First-principles data

compound & space group & functional & atomic volume [Å³ per atom] \\
\hline
O₈P₂SrZr & #12 & rMS-RPBEl & 15 \\